Crystal & Symmetry & System & Functional & Remark & Result \\
\hline
monoclinic zirconium tin selenide ZrSnSe$_{3}$ & C2/m & - & r2SCAN+rVV10 & - & elastic modulus c$_{11}$ 55.0 GPa; elastic modulus c$_{12}$ 18.1 GPa; elastic modulus c$_{13}$ 13.3 GPa; elastic modulus c$_{22}$ 87.1 GPa; elastic modulus c$_{23}$ 19.8 GPa; elastic modulus c$_{33}$ 39.3 GPa \\
orthorhombic Br3 I2 Nb1 Rb2 Se1 & Fmm2 & - & DFT-HSE06 & - & cell volume per atom 37.6 Å³ per atom \\
orthorhombic strontium neptunium telluride Sr$_{2}$NpTe$_{4}$ & Pbam & - & r2SCAN+rVV10 & - & magnetic moment 0.00 μ_B/atom \\
tetragonal zirconium platinum indium antimonide Zr$_{2}$Pt$_{2}$InSb & I$\bar{4}$2d & - & DFT-r2SCAN & - & elastic modulus c$_{11}$ 219 GPa; elastic modulus c$_{12}$ 104 GPa; elastic modulus c$_{13}$ 104 GPa; elastic modulus c$_{33}$ 216 GPa; elastic modulus c$_{44}$ 71.8 GPa; elastic modulus c$_{66}$ 72.1 GPa \\
Al$_{0.45}$Si$_{0.28}$Sr$_{0.27}$O$_{1.505}$ glass & - & - & r2SCAN+rVV10 & a learned potential made the glass & ρ 3.24 g/cm^3 \\
hexagonal copper vanadium oxide Cu$_{5}$V$_{2}$O$_{9}$ & P$\bar{6}$m2 & - & r2SCAN+U & - & net magnetic moment per magnetic atom with unconstrained spin directions 0.00 μ_B \\
monoclinic calcium platinum phosphide Ca$_{2}$Pt$_{6}$P & C2/m & - & DFT-r2SCAN & - & resistivity × MFP, worst axis 21.4 ×10⁻¹⁶ Ω m² \\
Li2CdSiSe2Te2 & Fmm2 & - & DFT-HSE06 & - & cell volume per atom 27.1 Å³ per atom \\
orthorhombic LaInO$_{3}$ & Pnma & -2.25% uniaxial strain along [100] & r2SCAN0 & - & calculated smallest direct gap 5.661 eV; strain energy E$_{s}$ 3.774 meV/atom; stress along the uniaxial loading direction (positive for tension) -3.853 GPa \\
tetragonal ordered CoNiAs$_{0.25}$P$_{0.75}$ & I4mm & - & DFT-HSE06 & - & formation energy referenced to the P4/nmm phases of CoNiP and CoNiAs 8.205 meV/atom \\
monoclinic Ge3 Ni2 O8 & C2/m & - & DFT-HSE06 & - & ε$_{inf}$ 3.77; refraction index 1.94; birefringence 0.080; reflectance R (hν < E$_{g}$) 0.103; electronic polarizability volume 15.2 Å³ per formula unit \\
In2TiCl5 & Cm & - & r2SCAN+U+rVV10 & - & average electron effective mass 6.90 m_e \\
orthorhombic intermetallic Ca$_{3}$Rh$_{2}$Zn$_{3}$ & Cmcm & - & DFT-r2SCAN & - & cell volume per atom 21.1 Å³ per atom \\
orthorhombic barium copper scandium telluride BaCuScTe$_{3}$ & Cmcm & - & r2SCAN+rVV10 & - & mass density 5.99 g/cm^3; formation energy with respect to competing phases -27 meV/atom; cohesive energy of the solid 4.36 eV/atom \\
monoclinic strontium cerium uranium oxide Sr$_{2}$CeUO$_{6}$ & P2$_{1}$/c & - & r2SCAN+U & - & m*$_{DOS}$ (electrons) 2.6 m_e; effective density of states in the conduction band at 300 K 1.1e+20 per cm³; energy offset of the next same-spin conduction band 0.00 eV; energy offset to the CBM of the other spin channel 0.14 eV; m$_{h}$* (DOS) 32 m_e; valence-band effective DOS at 300 K 4.5e+21 per cm³ \\
C20H16Cl2N4O8Pt & P-1 & - & r2SCAN+rVV10 & - & dE_g/dP -62.8 meV/GPa; calculated volume deformation potential of the band gap a$_{V}$ 1.05 eV; calculated derivative of the smallest direct gap with respect to ln V 0.54 eV; K 16.7 GPa \\
tetragonal intermetallic CoNi$_{2}$Zn & P4/mmm & - & PBEsol+DMFT & - & maximum PM-phase persistent d-shell moment 1.126 μ_B; max. instantaneous d moment 1.693 μ_B; QP mass enhancement 2.506 \\
GeNbTe6 & Pm & partner: Al(111) & a learned potential, on a structure that it relaxed and DFT didn't & - & MLIP work of adhesion W$_{ad}$ with Al(111) (MLIP-relaxed structure, no DFT relaxation) 1.52 J/m^2 \\
orthorhombic barium gold tin sulfide BaAu$_{2}$SnS$_{4}$ & C222$_{1}$ & - & r2SCAN+rVV10 and r2SCAN & - & maximum longitudinal piezoelectric stress coefficient 0.02 C/m2; effective d$_{33}$ along the optimum direction 0.6 pC/N; largest shear piezoelectric strain coefficient 4.5 pC/N; unsigned hydrostatic piezo coefficient d$_{h}$ 0.0 pC/N; largest longitudinal piezoelectric voltage constant 5.8 mV m/N; maximum k_t² 0.0 % \\
CsEuS2 & P63/mmc & - & r2SCAN+rVV10 & - & plasma energy ħω_p 1.15 eV; square root of the mean-square Fermi velocity 1.40 ×10⁵ m/s; ρ$_{0λ}$ product 65.4 ×10⁻¹⁶ Ω m²; smallest principal plasma frequency 0.36 eV; ħω_p (max) 1.39 eV; electrical resistivity times electron mean free path (ρ·λ) for transport along the best axis 47.2 ×10⁻¹⁶ Ω m² \\
bixbyite In$_{2}$O$_{3}$ & - & F interstitial complexed with the F interstitial & DFT-HSE06 & F_i–F_i(0) can rearrange into a lower defect; F_i–F_i can rearrange into a lower defect & (-/0) charge transition level above the VBM 0.92 eV; (-/0) charge transition level below the CBM 1.69 eV \\
Zn2GeSiN4 & I-42m & at 600 K & DFT-r2SCAN & - & κ$_{ph}$ 25 W/m·K; lattice thermal conductivity without isotope scattering 27 W/m·K; κ$_{lat}$ (grain size 100 nm) 12 W/m·K; phonon thermal diffusivity 7.4 mm²/s; constant-volume heat capacity 3.43 MJ/(m³ K); anharmonic phonon line width in % of frequency (heat-capacity-weighted average) 1.3 \\
tetragonal C1 Ni1 Si1 Y1 & P4/nmm & - & DFT-r2SCAN & - & reflectivity (450 nm) 39 %; reflectivity (550 nm) 41 %; reflectivity (633 nm) 40 %; reflectivity (650 nm) 42 % \\
orthorhombic cesium sodium iodide CsNa$_{2}$I$_{3}$ & Immm & - & r2SCAN+rVV10 & - & energy above the ground-state hull 37 meV/atom; cohesive energy of the solid 2.78 eV/atom; mass density 3.73 g/cm^3; formation energy with SOC -1.531 eV/atom \\
monoclinic ordered Ga$_{0.25}$Al$_{0.75}$P$_{0.25}$Sb$_{0.75}$ & Pm & on the lattice of GaAl3PAs3 & DFT-HSE06 & - & calculated VBM–CBM gap 0.80 eV \\
LaMg2Sb2 & P-3m1 & - & PBEsol+SOC & - & ħω_ph at 50% of cumulative ρ(77 K) 7.7 meV \\
monoclinic calcium scandium telluride CaSc$_{2}$Te$_{4}$ & P2/m & electrons in the conduction band & r2SCAN+SOC & The undoped crystal's own electrons and holes change the coefficient by 10 μV/K or more up to 10¹⁸ per cm³ at 300 K, up to 10¹⁹ at 600 K and up to 10²⁰ at 900 K, and the second set's often at heavier doping and lower temperature too. Those values hang on the gap, and on giving electrons and holes the same relaxation time. r2SCAN usually makes a gap too narrow. HSE06 gives these bands a gap of 0.54 eV & (PF/τ)_max (300 K, abs(S) ≥ 100 μV/K) 7.9 ×10¹⁰ W/(m K² s) \\
tetragonal hafnium nickel silicide HfNi$_{2}$Si$_{2}$ & I4/mmm & Al-for-Ni substitution, 1 in 10 & DFT-PBEsol & - & energy of substitution 1.09 eV \\
monoclinic yttrium iron carbide Y$_{2}$Fe$_{2}$C$_{3}$ & C2/m & - & DFT-r2SCAN & - & E$_{form}$ -0.21 eV/atom \\
Ba2MnThSe5 & Cmc21 & - & r2SCAN+rVV10 & - & energy above the ground-state hull 26 meV/atom; cohesive energy of the solid 5.06 eV/atom; mass density 5.88 g/cm^3; formation energy with SOC -1.971 eV/atom \\
tetragonal intermetallic Ba$_{9}$SrCa$_{2}$ & P4/mmm & neutral Ca on the Ba site (site 1 of 4), 24-atom cell, from the pure elements & DFT-PBEsol & - & defect formation enthalpy ΔH$_{f}$ 0.11 eV \\
Sc4PAsBi2 & P2/m & - & r2SCAN+SOC & - & E$_{form}$ -1.22 eV/atom \\